Computed values

At the r2SCAN + SOC level, valence-band holes in monoclinic strontium chromate(VI) (remark: The holes are so heavy that they may hop rather than move in bands, which the calculation assumes) shows a Seebeck coefficient at 600 K and a carrier concentration of 1e+18 cm⁻³ of 802 uV/K, a Seebeck coefficient at 600 K and a carrier concentration of 1e+19 cm⁻³ of 603 uV/K, a Seebeck coefficient at 600 K and a carrier concentration of 1e+20 cm⁻³ of 405 uV/K and a Seebeck coefficient at 600 K and a carrier concentration of 1e+21 cm⁻³ of 210 uV/K. At the DFT-r2SCAN level, MgMnCu₄Ga₂ (P4/mmm, no. 123) shows a principal component of the electric field gradient at the magnesium site of -0.21 ×10²¹ V/m², a quadrupole asymmetry parameter for magnesium of 0.00, a magnitude of e²qQ/h at the Mg site of 0.995 MHz, a highest NQR transition frequency for Mg of 0.299 MHz, a principal component of the electric field gradient at the manganese site of 0.37 ×10²¹ V/m² and a quadrupole asymmetry parameter for manganese of 0.00. At the M08-HX level, Cs₂KMoBrF₅ (I4mm, no. 107) shows a magnetization M of 0.3 μB/atom. At the r2SCAN+rVV10 level, C₂₄H₁₉NO₅S (P1, no. 1) shows a bulk modulus K of 13 GPa.